Computed values

formula	space group	case	theory	remark	result
ULiBr₆	C2	-	r²SCAN+rVV10	-	volume per atom 31.0 Å³ per atom
BiO₂(100)/InGaN₂(010) [wurtzite (10-10)] interface	-	-	r²SCAN+rVV10 with HSE06 band edges	-	valence band discontinuity ΔE_v (positive if higher in BiO₂) -1.25 eV; conduction band discontinuity ΔE_c (positive if higher in BiO₂) -0.54 eV
Ag₃Pd₄H₃	R3̄m	-	r²SCAN+rVV10	-	shear modulus 37 GPa; Young's modulus 101 GPa
In₆S₇(100)/ZnSe(110) interface	-	-	r²SCAN+rVV10	-	work per unit area to separate the interface into two free surfaces 0.580 J/m²; closest atomic contact across the interface 2.28 angstrom; interface dipole potential -0.0853 eV
CdGa2I6	R3	-	r²SCAN+rVV10	-	electron density-of-states effective mass 0.47 m0; CB effective density of states at room temperature 8.1e+18 cm^-3; energy offset of the second conduction band from the first 0.70 eV; m_h 1.4 m0; m_h* (DOS) 2.7 m0; valence-band effective DOS at room temperature 1.1e+20 cm^-3
gray antimony (Sb)	-	-	DFT (PBEsol)	-	minimum optical phonon frequency ω_min at the Γ point (imaginary modes negative) 92.50 cm⁻¹
spinel In₂CdO₄	Fd3̄m	+2.4% biaxial strain in the (111) plane	MACE-MPA-0 (machine-learned potential)	-	minimum optical phonon frequency ω_min at the Γ point (imaginary modes negative) 76.34 cm⁻¹
amorphous Hf₃₄.₂Al₄.₂O₃₅.₁N₂₆.₅	-	-	r²SCAN+rVV10	a learned potential made the glass	Born effective charge averaged over Al atoms 3.03 e; Born effective charge averaged over Hf atoms 4.80 e; Born effective charge averaged over N atoms -3.22 e; Born effective charge averaged over O atoms -2.63 e
Sn₄Mo₃ReW₄	Amm2	-0.75% biaxial strain in the (100) plane	DFT (PBEsol)	-	D(E) averaged from about 0.4 eV below to about 0.4 eV above E_F 0.426 states/eV per atom; E_strained − E_unstrained 2.211 meV/atom; mean biaxial stress (tension positive) -2.696 GPa
ZrK₇P₄	Pmn2₁	-	HSE06 hybrid DFT	-	calculated electronic band gap 0.26 eV
Sr2Bi2O7	Imma	Bi vacancy, site 4d at 0.25 0.25 0.75	HSE06 hybrid DFT	-	ε(3+/2+) − E_v 1.61 eV; E_c − ε(3+/2+) 0.06 eV
Rb2MnIr3O12	R-3m	-	r2SCAN meta-GGA	-	atomisation energy per atom including spin-orbit effects 4.40 eV atom⁻¹
In4HgSeS2	P2/m	-	BEEF-vdW	-	D(E) averaged from about 0.4 eV below to about 0.4 eV above E_F 0.363 states/eV per atom
YPd₃(100)/monoclinic Al₂O₃(100) interface	-	-	r²SCAN+rVV10	-	closest atomic contact across the interface 2.41 angstrom; interface dipole potential 1.05 eV
BiAu₃N₂₀O₅₆	P1̄	-	HSE06+D3	-	calculated electronic band gap 3.51 eV
RhMg₂Ba	Cmcm	-	r2SCAN meta-GGA	-	mean Bader atomic volume of barium 31.1 Å^3; mean Bader atomic volume of magnesium 13.8 Å^3; mean Bader atomic volume of rhodium 46.8 Å^3
IrCrYO₆	P3̄1c	at 300 K	r²SCAN+U	-	median mean free path of heat-carrying phonons 37 nm; median phonon group velocity (heat-carrying modes) 2.7 km/s; thermal-conductivity-weighted median phonon lifetime 12 ps
Al₁₆Pd₇Sc₆	Fm3̄m	-	r2SCAN meta-GGA	-	bulk modulus 123 GPa
Ca₂SiS₄	Fd3̄m	-	r2SCAN meta-GGA	-	volume per atom 22.5 Å³ per atom
Sn₂RbCs₂Br₇	I4/mmm	-	r²SCAN+rVV10	-	E(VB) − E(VB−1) 0.36 eV
UGaCl₅	C2/c	-	r²SCAN+U	-	absolute local spin moment on U including SOC 1.74 μB; total spin mag. moment incl. SO coupling 1.88 μB per formula unit
P-3m1 BaMg2P2(10-11) on R3c Ag3AsSe3(11-20), fit 2	-	-	r²SCAN+rVV10 with HSE06 band edges	-	valence band discontinuity ΔE_v (positive if higher in BaMg₂P₂) -0.397 eV; conduction band discontinuity ΔE_c (positive if higher in BaMg₂P₂) 0.0126 eV
CaO₂Br	C2/m	-	r²SCAN shifted to the HSE06 gap	-	lowest photon energy with direct absorption coefficient α_dir ≥ 10 μm⁻¹ 1.97 eV; η_max of an ideal 0.5 μm thick solar cell (direct transitions only) 20.6 %
Sc₂TeO₆	P321	-	r2SCAN meta-GGA	signs depend on the cell's orientation	ionic contribution to the Pockels coefficient r41 0.51 pm/V; ionic contribution to the Pockels coefficient r11 0.08 pm/V